Calculated properties

| crystal | symmetry | method | remark | result |
|---|---|---|---|---|
| O6 Ru1 Sr2 Tl1 | Fm-3m, cubic | SCAN+rVV10 | not the ground state | unit cell volume (40 atoms) 549.1 Å³ |
| H1 In1 K1 | R-3m, rhombohedral | PET-MAD-S 1.6 (machine-learned potential) | - | unit cell volume (hexagonal axes, Z = 6) 466.6 Å³ |
| Ge2 Li3 | P4/mbm, tetragonal | PET-OMat-S (machine-learned potential) | - | unit cell volume (Z = 2) 169.7 Å³; volume per atom 16.97 Å³ |
| P1 Rh1 Sc1 | P2$_{1}$/m, monoclinic | r2SCAN | - | unit cell volume (18 atoms) 271.8 Å³ |
| Al3 Cd1 In1 Mg1 S8 | R3m, rhombohedral | PBE | - | unit cell volume (hexagonal axes) 859.9 Å³; number of formula units Z 3 |
| Hg3 O2 | P2$_{1}$/c, monoclinic | r2SCAN+rVV10 | - | unit cell volume (Z = 2) 183.3 Å³ |
| A15 Nb$_{3}$Bi | - | PET-OMat-S (machine-learned potential) | - | unit cell volume (8 atoms) 157.2 Å³; volume per atom 19.65 Å³ |
| Nb2Ni3Co | R-3m | MACE-MPA-0 (machine-learned potential) | - | unit cell volume (hexagonal axes) 233.5 Å³; number of formula units Z 3 |
| Co3 Mg2 Si1 | R-3m, rhombohedral | r2SCAN | - | unit cell volume (hexagonal axes, 18 atoms) 237.6 Å³ |
| Cr3 N6 Nb1 Ti2 | P3m1, trigonal | PBEsol | - | unit cell volume 109.2 Å³; number of formula units Z 1; volume per atom 9.100 Å³ |
| Ge3 Pt4 Si1 | Pm, monoclinic | r2SCAN | - | unit cell volume 128.9 Å³; number of formula units Z 1 |
| Ag1 Co8 Pd1 | C2/m, monoclinic | r2SCAN | - | unit cell volume (20 atoms) 240.1 Å³; volume per atom 12.01 Å³ |
| ZrGa2-type TiAl$_{2}$ | - | revTPSS | - | unit cell volume (12 atoms) 186.7 Å³ |
| Sc5Co4Rh | P4/mmm | r2SCAN | - | unit cell volume 156.9 Å³; number of atoms in the cell 10; volume per atom 15.69 Å³ |
| Cs1 Ho1 S2 | R-3m, rhombohedral | r2SCAN | - | unit cell volume (hexagonal axes) 344.9 Å³; number of formula units Z 3 |
| Al1 Cu1 Fe1 Mo1 | P4mm, tetragonal | PBEsol | - | unit cell volume (4 atoms) 50.19 Å³ |